Computed values

When melt-quenched amorphous As31Te69 is calculated with r2SCAN+rVV10 (remark: a learned potential made the glass), the density is 5.53 g/cm³.
We ran r2SCAN meta-GGA on CHf2N3V2 in Cmmm and found that its density is 10.16 g/cm³, its mean distance to the nearest neighbour is 2.109 Å, its lattice constant a is 6.186 Å, its lattice constant b is 8.751 Å, its lattice constant c is 3.098 Å and its mean distance from the Hf site to its 6 nearest neighbours is 2.189 Å.
When NpO4Sm in Fddd is calculated with r2SCAN meta-GGA, the density is 9.35 g/cm³ and the energy above competing phases is 5 meV/atom.
We ran r2SCAN+U on HfWO4 in Cmmm and found that its density is 9.68 g/cm³.
When CuLiO4Sc2 in R-3m (2 + 2 superlattice) is calculated with HSE06 hybrid DFT, the density is 3.672 g/cm³, the mean distance to the nearest neighbour is 1.880 Å, the lattice constant a is 3.213 Å, the lattice constant c is 68.08 Å, the mean distance from Cu to its 2 nearest neighbours is 1.838 Å and the mean distance from Li to its 2 nearest neighbours is 1.762 Å.
We ran r2SCAN meta-GGA on GaGd3O6 in R-3 and found that its density is 7.55 g/cm³, its energy above competing phases is 64 meV/atom and its cohesive energy is 6.46 eV/atom.
When Re2S2SeTe in Pm is calculated with r2SCAN+rVV10, the density is 8.662 g/cm³, the mean distance to the nearest neighbour is 2.449 Å, the lattice constant a is 5.976 Å, the lattice constant b is 3.158 Å, the lattice constant c is 6.760 Å and the β of the conventional cell is 104.9 °.
When Ba2Mg3O5 in Cmc21 is calculated with r2SCAN+rVV10, the density is 4.95 g/cm³, the energy above competing phases is 48 meV/atom and the cohesive energy is 5.31 eV/atom.